DFT results

PdCo2Fe4Mn in I4/mmm was studied in GGA-PBEsol (remark: doubtful), where its MCA energy (positive for easy-axis anisotropy) equals 0.025 meV atom⁻¹ and its magnetocrystalline anisotropy energy density (positive for an easy axis) equals 0.346 MJ/m³.